First-principles data

trigonal Sc3P2Se (P-3m1)
functional: r²SCAN
interband ε2 (3 eV): 9.5
interband ε2 (5 eV): 8.7

tetragonal PtIrNi6 (P4/mmm)
functional: r²SCAN
interband ε2 (0.5 eV): 90
interband ε2 (0.75 eV): 45
interband ε2 (1 eV): 40
interband ε2 (1.25 eV): 39
interband ε2 (1.5 eV): 32
interband ε2 (2 eV): 26

CuAu8In2 (C2/m)
functional: r²SCAN
interband ε2 (0.5 eV): 99
interband ε2 (0.75 eV): 53
interband ε2 (1 eV): 30
interband ε2 (1.25 eV): 17
interband ε2 (1.5 eV): 11
interband ε2 (2 eV): 9.2

CoSe5 (P2/m)
functional: r²SCAN
interband ε2 (3 eV): 20
interband ε2 (5 eV): 4.5

tetragonal PdIrZr6 (I4/mmm)
functional: r²SCAN
interband ε2 (0.5 eV): 88
interband ε2 (0.75 eV): 72
interband ε2 (1 eV): 46
interband ε2 (1.25 eV): 40
interband ε2 (1.5 eV): 35
interband ε2 (2 eV): 24

cubic GaCu6Sc12 (Im-3)
functional: r²SCAN
interband ε2 (0.5 eV): 55
interband ε2 (0.75 eV): 63
interband ε2 (1 eV): 44
interband ε2 (1.25 eV): 33
interband ε2 (1.5 eV): 26
interband ε2 (2 eV): 17

cubic ZnCuHf2 (Fm-3m)
functional: r²SCAN
interband ε2 (3 eV): 12
interband ε2 (5 eV): 11

Sr2RhZrO6 (Fm-3m)
functional: r²SCAN
interband ε2 (3 eV): 0.68
interband ε2 (5 eV): 5.2

monoclinic CuPd3S (P21)
functional: r²SCAN
interband ε2 (3 eV): 9.5
interband ε2 (5 eV): 6.5

Sn2Sb2Te5 (P-3m1)
functional: r²SCAN+rVV10
interband ε2 (3 eV): 12
interband ε2 (5 eV): 4.8

LaGaSi (Pmma)
functional: r²SCAN
interband ε2 (0.5 eV): 48
interband ε2 (0.75 eV): 38
interband ε2 (1 eV): 32
interband ε2 (1.25 eV): 33
interband ε2 (1.5 eV): 30
interband ε2 (2 eV): 19

orthorhombic AlGa2Y6 (Immm)
functional: r²SCAN
interband ε2 (3 eV): 9.8
interband ε2 (5 eV): 6.7